Computed values

r²SCAN+U run on BaMoF6 (R-3) finished: hole eff. mass (ab plane) = 20 m0, c-axis hole mass mh,c = 12 m0
HSE06 run on rubidium cobalt oxide Rb₃CoO₃ (P6₃/m, No. 176) finished: maximum absolute site-projected moment within Co spheres = 2.72 μB, maximum absolute site-projected moment within O spheres = 0.32 μB
r2SCAN run on vanadium ruthenium silicide VRuSi (Ima2, No. 46) finished: volume = 13.4 Å^3/atom
r2SCAN run on (111̄) intermetallic Sc₂Fe surface (P1̄, No. 2) finished: WF = 2.56 eV
PET-OMat-S (machine-learned potential) run on NiB (I41/amd) finished: ΔE relative to Cmcm = 0.33 meV atom⁻¹
r²SCAN+rVV10 run on TlScGeI₆ (P312, No. 149) finished: volume = 40.2 Å^3/atom
r²SCAN+D3(BJ) run on Sb₂S₂Se (R3̄m, No. 166), at 4.5 GPa (remark: without LO-TO splitting) finished: highest Γ-point phonon frequency = 299 1/cm
r2SCAN run on Ca2AlRhO6 (C2/m) finished: Vzz at the Ca nucleus = -2.32 ×10²¹ V/m², asymmetry parameter of the electric field gradient at Ca = 0.43, modulus of the calcium nuclear quadrupole coupling e²Qq/h = 2.29 MHz, highest NQR transition frequency for Ca = 0.482 MHz, Vzz at the Al nucleus = 0.21 ×10²¹ V/m², asymmetry parameter of the electric field gradient at Al = 0.88
r2SCAN run on (110) intermetallic MnCu₂ surface (P4/nmm, No. 129) finished: WF = 4.62 eV
r2SCAN run on La₂Ru₂CPb₂ (C2/m, No. 12) finished: D(E) averaged from about 0.2 eV below to about 0.2 eV above EF = 0.514 states/eV per atom
r2SCAN run on BaCaTi2N4 (P4mm) (remark: signs depend on the cell's orientation) finished: bare electronic contribution to r51 = -0.94 pm/V, bare electronic contribution to r13 = -0.82 pm/V, bare electronic contribution to r33 = -1.85 pm/V
r²SCAN+rVV10 run on bismuth aluminum telluride Bi₃AlTe₆ (Cmc2₁, No. 36) finished: energy above the convex hull = 106 meV atom⁻¹, E_coh = 2.87 eV per atom, D_calc = 6.88 g/cm³, formation enthalpy with spin-orbit coupling = -0.161 eV per atom
r²SCAN+rVV10 run on silver ruthenium fluoride AgRuF₇ (P2₁/c, No. 14), neutral Ag vacancy (V_Ag), Ag-rich finished: defect formation enthalpy ΔHf = 3.95 eV
r²SCAN+rVV10 run on C₁₇H₁₃CoN₂Se₂ (P1̄, No. 2) finished: average QTAIM atomic volume of N = 16.0 Å³, average QTAIM atomic volume of H = 6.3 Å³, average QTAIM atomic volume of Co = 10.5 Å³, average QTAIM atomic volume of C = 10.5 Å³, average QTAIM atomic volume of Se = 29.0 Å³
r2SCAN run on intermetallic La₃Mg₄Al₂ (C2/m, No. 12) finished: Vzz at the Al nucleus = -1.37 ×10²¹ V/m², asymmetry parameter of the electric field gradient at Al = 0.65, modulus of the aluminum nuclear quadrupole coupling e²Qq/h = 4.86 MHz, highest NQR transition frequency for Al = 1.36 MHz
HSE06 with spin–orbit coupling run on GaP0.6875Sb0.3125/Ge on Ge(110) (remark: this method failed a lab check: barrier for electrons) finished: conduction band lineup (second layer measured from the first layer) = -0.343 eV